Computed values

ZrWGe4 in P6422, #181, slab: large | RPBE (remark: −0.64 eV on another face) | DFT-RPBE adsorption energy E_ads of H -0.28 eV
Mg3NiGa3 in C2/m, #12, (20-1) facet | RPBE | DFT-RPBE adsorption energy E_ads of H 0.05 eV
TaNiAs2 in Pnma, #62, (001) facet | RPBE | DFT-RPBE adsorption energy E_ads of H -0.13 eV
MnPt6Cu in Fm-3m, #225, (111) facet | RPBE | DFT-RPBE adsorption energy E_ads of H -0.31 eV | DFT-RPBE adsorption energy E_ads of O 0.89 eV | ΔE_H* − ΔE_O* (RPBE) -1.19 eV
LiCu2Si in Fm-3m, #225, (110) facet | RPBE | DFT-RPBE adsorption energy E_ads of H -0.39 eV
YbAgGa2 in Pnma, #62, (210) facet | RPBE | DFT-RPBE adsorption energy E_ads of H -0.15 eV